Calculations on C$_{16}$H$_{22}$CdN$_{4}$O$_{8}$ in P$\bar{1}$ with r²SCAN+rVV10 yield a C$_{44}$ of 11.7 GPa, a C$_{55}$ of 3.1 GPa, a C$_{66}$ of 13.3 GPa, a C$_{14}$ of 2.1 GPa, a C$_{15}$ of -2.0 GPa and a C$_{16}$ of -0.3 GPa.
Calculations on the Nb-W compound NbW in Cmmm with r2SCAN yield a C$_{11}$ of 391 GPa, a C$_{12}$ of 171 GPa, a C$_{13}$ of 169 GPa, a C$_{22}$ of 340 GPa, a C$_{23}$ of 222 GPa and a C$_{33}$ of 339 GPa.
Calculations on the Nb-Co-Ni compound Nb$_{4}$CoNi in I422 with r2SCAN yield a C$_{11}$ of 307 GPa, a C$_{12}$ of 174 GPa, a C$_{13}$ of 140 GPa, a C$_{33}$ of 340 GPa, a C$_{44}$ of 68.4 GPa and a C$_{66}$ of 32.6 GPa.
With r2SCAN, we obtain for the Y-Sc-Mg compound Y$_{3}$ScMg in C2/m a C$_{44}$ of 25.9 GPa, a C$_{55}$ of 29.2 GPa, a C$_{66}$ of 26.6 GPa, a C$_{15}$ of -0.5 GPa, a C$_{25}$ of 0.1 GPa and a C$_{35}$ of 1.0 GPa.
Calculations on the Y-Ir-Pt-In compound Y$_{3}$IrPtIn$_{3}$ in P$\bar{6}$ with r2SCAN yield a C$_{11}$ of 137 GPa, a C$_{12}$ of 68.8 GPa, a C$_{13}$ of 69.4 GPa, a C$_{33}$ of 115 GPa and a C$_{44}$ of 52.2 GPa.
With r2SCAN, we obtain for the Ni-Ir compound Ni$_{7}$Ir$_{3}$ in C2/m a C$_{44}$ of 144 GPa, a C$_{55}$ of 82.9 GPa, a C$_{66}$ of 137 GPa, a C$_{15}$ of 28.6 GPa, a C$_{25}$ of -1.1 GPa and a C$_{35}$ of -29.0 GPa.
Calculations on ZrPtZn3 in P21/m with r2SCAN yield a C$_{44}$ of 65.5 GPa, a C$_{55}$ of 38.8 GPa, a C$_{66}$ of 92.8 GPa, a C$_{15}$ of -23.5 GPa, a C$_{25}$ of 1.5 GPa and a C$_{35}$ of -4.4 GPa.
With r²SCAN+rVV10, we obtain for C$_{2}$H$_{6}$BaN$_{4}$O$_{5}$ in P2$_{1}$/c a C$_{46}$ of -0.1 GPa.
With r²SCAN+rVV10, we obtain for GaSb$_{3}$Se$_{6}$ in Cmc2$_{1}$ (remark: elastically unstable) a C$_{11}$ of 54.1 GPa, a C$_{12}$ of 8.1 GPa, a C$_{13}$ of 13.9 GPa, a C$_{22}$ of 31.6 GPa, a C$_{23}$ of 8.8 GPa and a C$_{33}$ of 32.0 GPa.
Calculations on the nickel rhodium sulfide Ni$_{2}$RhS$_{4}$ in P$\bar{1}$ with r2SCAN yield a C$_{11}$ of 205 GPa, a C$_{12}$ of 82.8 GPa, a C$_{13}$ of 80.5 GPa, a C$_{22}$ of 181 GPa, a C$_{23}$ of 70.5 GPa and a C$_{33}$ of 130 GPa.
Calculations on Na5Zr2F13 in C2/m with r2SCAN yield a C$_{46}$ of 4.2 GPa.
Calculations on the Ta-Nb-W compound Ta$_{3}$Nb$_{4}$W$_{4}$ in C2/m with r2SCAN yield a C$_{46}$ of -11.6 GPa.